Compound  Space group  Method  Result
Sc$_2$YLa  No. 225  r2SCAN  imaginary dielectric function ε$_2$ (interband only) at 3 eV 14; imaginary dielectric function ε$_2$ (interband only) at 5 eV 4.0
InHf$_2$B  No. 166  r2SCAN  imaginary dielectric function ε$_2$ (interband only) at 0.5 eV 22; imaginary dielectric function ε$_2$ (interband only) at 0.75 eV 30; imaginary dielectric function ε$_2$ (interband only) at 1 eV 19; imaginary dielectric function ε$_2$ (interband only) at 1.25 eV 14; imaginary dielectric function ε$_2$ (interband only) at 1.5 eV 15; imaginary dielectric function ε$_2$ (interband only) at 2 eV 15
TaFr$_2$Po$_3$O$_{12}$  No. 166  r2SCAN  imaginary dielectric function ε$_2$ (interband only) at 0.5 eV 0.27; imaginary dielectric function ε$_2$ (interband only) at 0.75 eV 2.5; imaginary dielectric function ε$_2$ (interband only) at 1 eV 4.1; imaginary dielectric function ε$_2$ (interband only) at 1.25 eV 2.1; imaginary dielectric function ε$_2$ (interband only) at 1.5 eV 2.8; imaginary dielectric function ε$_2$ (interband only) at 2 eV 2.6
TiPtSi  P21/m  r2SCAN  imaginary dielectric function ε$_2$ (interband only) at 0.5 eV 30; imaginary dielectric function ε$_2$ (interband only) at 0.75 eV 28; imaginary dielectric function ε$_2$ (interband only) at 1 eV 24; imaginary dielectric function ε$_2$ (interband only) at 1.25 eV 28; imaginary dielectric function ε$_2$ (interband only) at 1.5 eV 29; imaginary dielectric function ε$_2$ (interband only) at 2 eV 26
Ca2PdZn5  Cmcm  r2SCAN  imaginary dielectric function ε$_2$ (interband only) at 0.5 eV 102; imaginary dielectric function ε$_2$ (interband only) at 0.75 eV 66; imaginary dielectric function ε$_2$ (interband only) at 1 eV 55; imaginary dielectric function ε$_2$ (interband only) at 1.25 eV 37; imaginary dielectric function ε$_2$ (interband only) at 1.5 eV 26; imaginary dielectric function ε$_2$ (interband only) at 2 eV 15
TlSr4Al2O9  I4/mmm  r2SCAN  imaginary dielectric function ε$_2$ (interband only) at 3 eV 1.0; imaginary dielectric function ε$_2$ (interband only) at 5 eV 0.57
In$_3$Ir$_2$Hf$_3$  No. 189  r2SCAN  imaginary dielectric function ε$_2$ (interband only) at 0.5 eV 34; imaginary dielectric function ε$_2$ (interband only) at 0.75 eV 41; imaginary dielectric function ε$_2$ (interband only) at 1 eV 52; imaginary dielectric function ε$_2$ (interband only) at 1.25 eV 44; imaginary dielectric function ε$_2$ (interband only) at 1.5 eV 29; imaginary dielectric function ε$_2$ (interband only) at 2 eV 26
Nb$_5$Si$_2$Sb  No. 140  r2SCAN  imaginary dielectric function ε$_2$ (interband only) at 0.5 eV 94; imaginary dielectric function ε$_2$ (interband only) at 0.75 eV 51; imaginary dielectric function ε$_2$ (interband only) at 1 eV 30; imaginary dielectric function ε$_2$ (interband only) at 1.25 eV 26; imaginary dielectric function ε$_2$ (interband only) at 1.5 eV 21; imaginary dielectric function ε$_2$ (interband only) at 2 eV 18